Simulation summary

Formula & Symmetry & Functional & Static permittivity \\
\hline
Fr3CsAt4 & Im-3m & r2SCAN+D3(BJ)-ATM & 7.1 \\
Be2(BO3)(OH)·H2O & P1 & r2SCAN and r2SCAN+rVV10 & 5.2 \\